Calculations on NiPd14Zn (No. 38) with r²SCAN yield a plasma frequency ω_p of 4.46 eV, a r.m.s. Fermi speed of 3.28 ×10⁵ m/s, a ρλ of 10.3 ×10⁻¹⁶ Ω m², a plasma frequency along the direction where it is lowest of 3.57 eV, an ω_p,max of 5.09 eV and a ρ × λ (best axis) of 8.06 ×10⁻¹⁶ Ω m².
With r²SCAN, we obtain for Ti11Rh4Pd9 (No. 65) a plasma frequency ω_p of 2.19 eV, a r.m.s. Fermi speed of 2.18 ×10⁵ m/s, a ρλ of 24.2 ×10⁻¹⁶ Ω m², a plasma frequency along the direction where it is lowest of 1.84 eV, an ω_p,max of 2.57 eV and a ρ × λ (best axis) of 18.8 ×10⁻¹⁶ Ω m².
Calculations on TiIrPtAl (No. 119) with r²SCAN yield a plasma frequency ω_p of 2.36 eV, a r.m.s. Fermi speed of 4.83 ×10⁵ m/s, a ρλ of 45.2 ×10⁻¹⁶ Ω m², a plasma frequency along the direction where it is lowest of 1.60 eV, an ω_p,max of 3.40 eV and a ρ × λ (best axis) of 23.0 ×10⁻¹⁶ Ω m².